| Formula | Symmetry | Functional | Result |
|---|---|---|---|
| Pnnm FeSe2(010) on P63mc CuI(11-20) | - | r2SCAN+rVV10 | work of separation 0.359 J/m²; shortest distance across 2.32 Å; interface dipole 0.416 eV |
| tetragonal ZrNbAl<sub>2</sub> | #123 | r2SCAN meta-GGA | width of hyperbolic range 0.00 eV; mean interband ε2 from 800 to 2500 nm 32 |